Computed values

## MgMnSnO4 (Imma, orthorhombic)
r2SCAN+U results
magnetic moment: 0.00 μB per atom

## Yb5Co4Ge10 (P4/mbm)
r²SCAN results
field gradient Vzz (Co): 1.98 ×10²¹ V/m²
field gradient's asymmetry (Co): 0.68
quadrupole coupling size (Co): 20.1 MHz
highest NQR line (Co): 4.10 MHz

## HfRh3Zn2 (P-3m1, trigonal)
r²SCAN results
field gradient Vzz (Hf): 6.35 ×10²¹ V/m²
field gradient's asymmetry (Hf): 0.00
quadrupole coupling size (Hf): 517 MHz
highest NQR line (Hf): 111 MHz
field gradient Vzz (Zn): -0.27 ×10²¹ V/m²
field gradient's asymmetry (Zn): 0.00

## CsRh(SeO4)2 (P-3, trigonal)
r²SCAN results
field gradient Vzz (Se): -6.96 ×10²¹ V/m²
field gradient's asymmetry (Se): 0.00

## SrGeRuO6 (P-31c, trigonal)
r²SCAN results
energy above hull: 52 meV/atom
cohesive energy: 5.01 eV/atom
density: 4.96 g/cm³

## MnCoAlB2 (Amm2, orthorhombic)
r²SCAN results
mean Bader basin volume (Mn): 11.0 Å³
mean Bader basin volume (Co): 11.7 Å³
mean Bader basin volume (Al): 6.4 Å³
mean Bader basin volume (B): 8.4 Å³

## As2Se2S (C2/m, monoclinic)
perturbation theory (r2SCAN) results
electronic permittivity, as AMSET was given it: 14.4

## LaLuCu2O2Se2 (P4mm, tetragonal), -0.8% uniaxial strain along [100]
PBEsol results
remark: doubtful
static dielectric constant: 20.9

## AuInSn (P2/m, monoclinic)
PET-MAD-S 1.6 (machine-learned potential) results
formation energy: -0.04 eV per atom

## La5Sn2Ge (Pbam), neutral Ge vacancy, Ge-rich
r²SCAN results
unrelaxed formation energy: 2.68 eV

## NH4Ni(HCO2)Cl2 (C2/c, monoclinic)
r2SCAN+U+rVV10 shifted to the HSE06 gap results
refractive index at long wavelengths: 1.69
electronic permittivity: 2.86
refractive index at 589 nm: 1.72
birefringence at long wavelengths: 0.136
birefringence at 589 nm: 0.145
Abbe number: 42

## SnSe (Pnma)
r2SCAN+rVV10 results
exfoliation energy: 32.1 meV/Å²
exfoliation energy: 151 meV/atom
layer ionisation energy: 4.66 eV

## Zr3AlN (Cmcm, orthorhombic)
r²SCAN results
superconducting gap: 0.035 meV
London penetration depth: 62 nm
coherence length: 1800 nm
Sommerfeld coefficient with phonon enhancement: 8.5 mJ/(K² mol of formula units)
states of both spins at Fermi level: 0.53 per eV per atom
plasma energy: 3.7 eV

## K2Si4O9 (P63/m), at 300 K
r²SCAN results
lattice thermal conductivity: 4.7 W/(m K)
isotopically pure lattice thermal conductivity: 4.7 W/(m K)
lattice thermal conductivity in 100 nm grains: 3.8 W/(m K)
lattice thermal diffusivity: 2.1 mm²/s
isochoric heat capacity: 2.23 MJ/(m³ K)
heat capacity weighted anharmonic linewidth percent of frequency: 1.7

## ScAgSn2 (P4/mmm), (100) surface
r²SCAN results
surface energy: 0.70 J/m²

## Ti3Co4Cu (R-3m)
r²SCAN results
bulk modulus: 167 GPa